Simulation summary

InKS (space group P2<sub>1</sub>/m, No. 11) | PET-OMat-S+D3(BJ) (machine-learned potential) | lowest ω<sub>opt</sub>(Γ) (< 0 if imaginary): 51.93 cm⁻¹
ordered GeSe<sub>0.5</sub>Te<sub>0.5</sub> (space group Pmm2, No. 25) | PBEsol | lowest ω<sub>opt</sub>(Γ) (< 0 if imaginary): -77.53 cm⁻¹
GaHf<sub>2</sub>C (space group R3m, No. 160) | r2SCAN | lowest ω<sub>opt</sub>(Γ) (< 0 if imaginary): 101.0 cm⁻¹
Sn<sub>2</sub>HgNiY (space group I-4m2, No. 119) | PBEsol | lowest ω<sub>opt</sub>(Γ) (< 0 if imaginary): -42.69 cm⁻¹